At the DFT (r2SCAN) level, Ba2ZnGe3 [Fmmm] shows a C_abs/V of a small sphere in water (400–700 nm) of 14 μm²/μm³ and a C_abs/V of a small sphere in water (700–1350 nm) of 8.1 μm²/μm³.
At the r²SCAN+rVV10 level, Y5Bi4S [I4/m] shows a C_abs/V of a small sphere in water (400–700 nm) of 12 μm²/μm³ and a C_abs/V of a small sphere in water (700–1350 nm) of 4.7 μm²/μm³.
At the DFT (r2SCAN) level, ScPd5B [P4/mmm] shows a C_abs/V of a small sphere in water (400–700 nm) of 9.7 μm²/μm³ and a C_abs/V of a small sphere in water (700–1350 nm) of 4.9 μm²/μm³.
According to DFT (r2SCAN), Zr3Pd2PtAl3 [P-62m] has a C_abs/V of a small sphere in water (400–700 nm) of 14 μm²/μm³ and a C_abs/V of a small sphere in water (700–1350 nm) of 3.6 μm²/μm³.
According to DFT (r2SCAN), Y2Mg3Pd2 [C2/m] has a C_abs/V of a small sphere in water (400–700 nm) of 30 μm²/μm³ and a C_abs/V of a small sphere in water (700–1350 nm) of 4.4 μm²/μm³.
According to DFT (r2SCAN), ordered TiTa0.5Nb0.5C2 [P2/m] has a C_abs/V of a small sphere in water (400–700 nm) of 11 μm²/μm³ and a C_abs/V of a small sphere in water (700–1350 nm) of 12 μm²/μm³.
At the DFT (r2SCAN) level, La6Sn3O2 [I4/mmm] shows a C_abs/V of a small sphere in water (400–700 nm) of 17 μm²/μm³ and a C_abs/V of a small sphere in water (700–1350 nm) of 6.7 μm²/μm³.
According to DFT (r2SCAN), Mg8Ni2In [C2/m] has a C_abs/V of a small sphere in water (400–700 nm) of 11 μm²/μm³ and a C_abs/V of a small sphere in water (700–1350 nm) of 3.4 μm²/μm³.
According to DFT (r2SCAN), YIrSi3 [I4mm] has a C_abs/V of a small sphere in water (400–700 nm) of 11 μm²/μm³ and a C_abs/V of a small sphere in water (700–1350 nm) of 4.6 μm²/μm³.
At the DFT (r2SCAN) level, Pt3CuB [R-3m] shows a C_abs/V of a small sphere in water (400–700 nm) of 19 μm²/μm³ and a C_abs/V of a small sphere in water (700–1350 nm) of 4.5 μm²/μm³.
At the DFT (r2SCAN) level, BaCu2Zn2 [C2/c] shows a C_abs/V of a small sphere in water (400–700 nm) of 26 μm²/μm³ and a C_abs/V of a small sphere in water (700–1350 nm) of 5.6 μm²/μm³.
At the DFT (r2SCAN) level, RuZn2 [I41/amd] shows a C_abs/V of a small sphere in water (400–700 nm) of 14 μm²/μm³ and a C_abs/V of a small sphere in water (700–1350 nm) of 6.1 μm²/μm³.
At the DFT (r2SCAN) level, Ca3Rh2 [R-3] shows a C_abs/V of a small sphere in water (400–700 nm) of 21 μm²/μm³ and a C_abs/V of a small sphere in water (700–1350 nm) of 6.6 μm²/μm³.
According to DFT (r2SCAN), Zr6CuAl [I4/mmm] has a C_abs/V of a small sphere in water (400–700 nm) of 16 μm²/μm³ and a C_abs/V of a small sphere in water (700–1350 nm) of 4.4 μm²/μm³.
According to DFT (r2SCAN), Hf2As2TeS [Imm2] has a C_abs/V of a small sphere in water (400–700 nm) of 11 μm²/μm³ and a C_abs/V of a small sphere in water (700–1350 nm) of 6.2 μm²/μm³.
According to DFT (r2SCAN), Cr2MnFe [F-43m] has a C_abs/V of a small sphere in water (400–700 nm) of 7.5 μm²/μm³ and a C_abs/V of a small sphere in water (700–1350 nm) of 3.5 μm²/μm³.